Calculated properties

MgVO3 [Cmcm], (111) surface, ending in O over O and MgV by r2SCAN+U → moment within spheres of topmost atoms (V) 0.67 μB
monoclinic HfSe3(001) covered by monoclinic ZrSe3(001) by r2SCAN+rVV10 with HSE06 band edges → valence offset (film less substrate) -0.02 eV, conduction offset (film less substrate) 0.10 eV
Hf3Sc3Mg2N8 [No. 12] by DFT-r2SCAN → shear modulus 165 GPa, Young's modulus 394 GPa
RhTeS2 [C2/m] by DFT-PBEsol → density of states within about 0.2 eV of the Fermi level 0.311 states/eV per atom, mean Fermi velocity 5.996 10⁵ m/s
TaLiO3 [No. 62], antisite Ta on the Li sublattice by r2SCAN with HSE06 band edges (remark: further charges may be stable) → emission width at 300 K (hole capture at charge +3) 0.59 eV
Ge2TeSe [R3m], at 600 K by r2SCAN+rVV10 → lattice thermal conductivity within one 100 nm grain (a) 1.6 W/(m K), lattice thermal conductivity within one 100 nm grain (b) 1.6 W/(m K), lattice thermal conductivity within one 100 nm grain (c) 0.30 W/(m K)
CuPdMgSi [No. 216] by DFT-r2SCAN → electrons per atom (filled shells, Pd 4d) 9.5, band centre from the Fermi level (filled shells, Pd 4d) -4.01 eV, electrons per atom (filled shells, Cu 3d) 9.8, band centre from the Fermi level (filled shells, Cu 3d) -3.68 eV, electrons per atom (filled shells, Si 3p) 3.6, band centre from the Fermi level (filled shells, Si 3p) -4.01 eV
ordered ZrVAl0.75Ga0.25 [No. 38] by DFT-r2SCAN (remark: without LO-TO splitting) → highest zone-center phonon 366 cm-1
GaScGe [No. 65] by DFT-r2SCAN → absorption of a small sphere in water (400 to 700 nm) 12 μm²/μm³, absorption of a small sphere in water (700 to 1350 nm) 4.1 μm²/μm³
SnAuSb2 [No. 65], at 0.5 GPa by DFT-PBEsol → lowest optical phonon at the zone centre (negative if imaginary) 61.70 cm⁻¹
Ga4As3P [P-43m], As vacancy by r2SCAN with HSE06 band edges → transition level above valence band (-2/-3) 1.57 eV, transition level below conduction band (-2/-3) 0.10 eV
TiSi2(111) (Fddd)/chalcopyrite AgInTe2(110) junction by r2SCAN+rVV10 (remark: this method failed a lab check: work of separation) → work of separation 0.75 J/m²
Ga5In2P6Sb [No. 160], at the lattice parameters of In2Ga5As6Sb by DFT-r2SCAN → lowest optical phonon at the zone centre (negative if imaginary) 35.64 cm⁻¹
single-layer SnSe2 supported on Bi(0001) by r2SCAN+rVV10 → unrelaxed work of separation 0.353 J/m², spacing 3.114 Å, work function of the contact 4.048 eV, change of vacuum level on adding the sheet 1.105 eV
SnCdHgSe4 [No. 82] by r2SCAN+rVV10 → field gradient Vzz (Cd) 2.39 ×10²¹ V/m², field gradient's asymmetry (Cd) 0.00, field gradient Vzz (Sn) -2.04 ×10²¹ V/m², field gradient's asymmetry (Sn) 0.00, field gradient Vzz (Se) 21.9 ×10²¹ V/m², field gradient's asymmetry (Se) 0.69
Pt2Cu3Ga8 [Cmmm] by DFT-r2SCAN → permittivity at 633 nm (ε1) -8.9, permittivity at 633 nm (ε2) 23